First-principles data

Calculations on IrCo3Ag (R3m) with DFT (PBEsol) yield a cell volume (hexagonal axes) of 189.2 Å³ and a number of formula units Z of 3. Calculations on CsCl-type RuSi (Pm-3m) with DFT (PBEsol) yield a cell volume of 24.61 Å³, a number of formula units Z of 1 and a volume per atom of 12.30 Å³. With DFT (PBE), we obtain for hexagonal AuBaAs (P63/mmc) a cell volume of 168.5 Å³ and a number of atoms in the cell of 6. With SevenNet-l3i5 (machine-learned potential), we obtain for TaMoN (P4/nmm) a cell volume of 75.30 Å³ and a number of formula units Z of 2. With MS-PBEl, we obtain for cubic NpCs2I6 (Fm-3m) a cell volume of 1971 Å³, a number of atoms in the cell of 36 and a volume per atom of 54.75 Å³. With vdW-DF2, we obtain for orthorhombic AlInSbBi (Pmm2) a cell volume (Z = 1) of 151.5 Å³. Calculations on CoICl (Pna21) with r²SCAN+U yield a cell volume (Z = 4) of 405.8 Å³ and a volume per atom of 33.82 Å³. Calculations on tetragonal ZnMgSe2 (P-4m2) with HSE06 hybrid DFT yield a cell volume of 98.67 Å³, a number of formula units Z of 1 and a volume per atom of 24.67 Å³. With optB88-vdW, we obtain for tetragonal AlGa4N5 (I-4m2) a cell volume of 232.3 Å³ and a number of atoms in the cell of 20. Calculations on orthorhombic Sn4SrBaO6 (Amm2) with DFT (PBEsol) yield a cell volume (24 atoms) of 463.2 Å³ and a volume per atom of 19.30 Å³. Calculations on orthorhombic PbVO5SeF (Pbca) with DFT-LDA yield a cell volume (Z = 8) of 972.7 Å³. With SevenNet-0 (machine-learned potential), we obtain for rhombohedral Al4CdSb4S (R3m) a cell volume (hexagonal axes, 30 atoms) of 883.0 Å³. With r2SCAN meta-GGA, we obtain for CaSn3 (Pm-3m) a cell volume of 106.4 Å³ and a number of formula units Z of 1. Calculations on rhombohedral Ga2PtLi2 (R-3m) with r2SCAN meta-GGA yield a cell volume (hexagonal axes) of 210.9 Å³ and a number of formula units Z of 3. Calculations on cubic CoTi (Pm-3m) with PET-OMat-S (machine-learned potential) yield a cell volume of 26.52 Å³ and a number of formula units Z of 1. Calculations on BaCaCuIn (R3m) with r²SCAN+rVV10 yield a cell volume (hexagonal axes, Z = 3) of 415.6 Å³. Calculations on cubic GaCo2Sc (Fm-3m) with r2SCAN meta-GGA yield a cell volume (Z = 4) of 205.9 Å³. Calculations on orthorhombic Zn6Pd3Ti2Zr (Imm2) with PET-MAD-S 1.6 (machine-learned potential) yield a cell volume (Z = 2) of 360.0 Å³. With r2SCAN meta-GGA, we obtain for monoclinic NaClF2 (C2/m) a cell volume of 129.0 Å³, a number of atoms in the cell of 8 and a volume per atom of 16.13 Å³. With r²SCAN+rVV10, we obtain for monoclinic C5H8ClN3 (C2/m) a cell volume of 638.5 Å³ and a number of atoms in the cell of 68. Calculations on sphalerite-type cadmium(II) telluride with Stillinger-Weber (force field) yield a cell volume of 275.4 Å³ and a number of formula units Z of 4. With r²SCAN-L, we obtain for orthorhombic Y6AsPSb4 (Cmmm) a cell volume of 663.6 Å³ and a number of formula units Z of 2. With TM, we obtain for cubic InCu4Au (F-43m) a cell volume of 328.7 Å³, a number of atoms in the cell of 24 and a volume per atom of 13.70 Å³. Calculations on trigonal IrLiRb2I6 (P-3m1) with PET-OMAD-S (machine-learned potential) yield a cell volume of 381.6 Å³, a number of atoms in the cell of 10 and a volume per atom of 38.16 Å³.